DFT results

When HfSnO4 [Cmmm] (on the lattice of HfGeO4) is calculated with DFT (r2SCAN), the calculated direct band gap is 4.109 eV.